First-principles data

Sc$_8$S$_4$AsSe$_7$ [No. 5], close pair / SevenNet-l3i5 (machine-learned potential) / interaction energy of the pair (negative for attraction): -0.473 eV